compound, space group, functional, anisotropy constant K [MJ/m³], anisotropy energy E_ani [meV per magnetic atom]
In2Cu4VTi, No. 123, r2SCAN + spin-orbit coupling, 0.038, 0.029
ScMnLiCl6, No. 163, r2SCAN + spin-orbit coupling, -0.047, -0.058
VIr3In2, P4/mmm, r2SCAN + spin-orbit coupling, 2.04, 1.2
V3Rh3Pt2, Pmmm, r2SCAN + spin-orbit coupling, 1.14, 0.26